## B-Ta2O5 in C2/c, Nb on Ta's site
r2SCAN with HSE06 band edges results
remark: further charges may be stable
unpaired electron number in the q = 0 state: 0.00
unpaired electron number in the q = -1 state: 1

## Ba2 Ga6 O11 in Pnnm, #58, K replacing Ba (K_Ba), on the 4g position, fractional coordinates 0.03, 0.15, 0
r2SCAN with HSE06 band edges results
remark: further charges may be stable
unpaired electron number in the q = 0 state: 1
unpaired electron number in the q = -1 state: 0.00

## Al2 Ba1 Te4 in P4/nbm, #125, interstitial Ba (Baᵢ)
r2SCAN+rVV10 with HSE06 band edges results
remark: further charges may be stable
unpaired electron number in the q = +2 state: 0.00
unpaired electron number in the q = +1 state: 1

## SnS2 in Fd-3m, Sn vacancy
r2SCAN with HSE06 band edges results
unpaired electron number in the q = +4 state: 0.00
unpaired electron number in the q = +2 state: 0.00
unpaired electron number in the q = +1 state: 1
unpaired electron number in the q = 0 state: 0.00
unpaired electron number in the q = -2 state: 0.00
unpaired electron number in the q = -4 state: 0.00

## K4(H2P2O7)2·H2O in C2/c, H vacancy, site 8f at 0.09 0.3 0.65
r2SCAN with HSE06 band edges results
remark: further charges may be stable
unpaired electron number in the q = 0 state: 1
unpaired electron number in the q = -1 state: 0.00

## orthorhombic MoO₃, Sb replacing Mo (Sb_Mo)
r2SCAN+rVV10 with HSE06 band edges results
unpaired electron number in the q = +3 state: 0.00
unpaired electron number in the q = +2 state: 1
unpaired electron number in the q = +1 state: 0.00
unpaired electron number in the q = 0 state: 1
unpaired electron number in the q = -1 state: 0.00

## M-fergusonite LuNbO₄, Cl replacing O (Cl_O), 8f (0.17, 0.29, 0.66)
r2SCAN with HSE06 band edges results
remark: further charges may be stable
unpaired electron number in the q = +1 state: 0.00
unpaired electron number in the q = 0 state: 1
unpaired electron number in the q = -1 state: 0.00

## Ag1 O4 P1 Zn1 in P2₁/c, #14, Ag-on-Zn antisite defect (Ag_Zn)
r2SCAN with HSE06 band edges results
remark: further charges may be stable
unpaired electron number in the q = 0 state: 1
unpaired electron number in the q = -1 state: 0.00

## K1 La1 Na1 Nb1 O5 in P4/nmm, #129, Ba replacing K (Ba_K)
r2SCAN with HSE06 band edges results
remark: further charges may be stable
unpaired electron number in the q = +1 state: 0.00
unpaired electron number in the q = 0 state: 1

## stibnite Sb₂S₃ in Pnma, #62, missing Sb atom (V_Sb), Wyckoff 4c, x = 0.03, y = 0.25, z = 0.17
r2SCAN+rVV10 with HSE06 band edges results
unpaired electron number in the q = +3 state: 0.00
unpaired electron number in the q = +2 state: 1
unpaired electron number in the q = +1 state: 0.00
unpaired electron number in the q = -3 state: 0.00

## As1 Mg1 P1 Si1 in I2₁2₁2₁, #24, Si-on-Mg antisite defect (Si_Mg)
r2SCAN with HSE06 band edges results
unpaired electron number in the q = +2 state: 0.00
unpaired electron number in the q = +1 state: 1
unpaired electron number in the q = 0 state: 0.00

## FeSi-type RuSi in P213, Sb on Si's site
r2SCAN with HSE06 band edges results
remark: further charges may be stable
unpaired electron number in the q = +1 state: 0.00
unpaired electron number in the q = 0 state: 1

## WSb2O6 in P-1, Mn on W's site, site 2i at 0.23 0.27 0.01
r2SCAN with HSE06 band edges results
remark: further charges may be stable
unpaired electron number in the q = 0 state: 1
unpaired electron number in the q = -1 state: 2
unpaired electron number in the q = -2 state: 3
unpaired electron number in the q = -3 state: 4

## cubic Y2O3 in Ia-3, interstitial Ag
r2SCAN with HSE06 band edges results
unpaired electron number in the q = +3 state: 2
unpaired electron number in the q = +2 state: 1
unpaired electron number in the q = +1 state: 0.00
unpaired electron number in the q = 0 state: 1
unpaired electron number in the q = -1 state: 0.00

## Rb2 Sc1 Te4 Y1 in P2/m, #10, Y-on-Rb antisite defect (Y_Rb), Wyckoff position 1e at (0.5, 0.5, 0)
r2SCAN+rVV10 with HSE06 band edges results
unpaired electron number in the q = +2 state: 0.00
unpaired electron number in the q = +1 state: 1
unpaired electron number in the q = 0 state: 2

## Cu2 S4 Si1 Zn1 in Pmn2₁, #31, missing Si atom (V_Si)
r2SCAN with HSE06 band edges results
remark: further charges may be stable
unpaired electron number in the q = +2 state: 0.00
unpaired electron number in the q = -1 state: 1
unpaired electron number in the q = -2 state: 2
unpaired electron number in the q = -3 state: 1
unpaired electron number in the q = -4 state: 0.00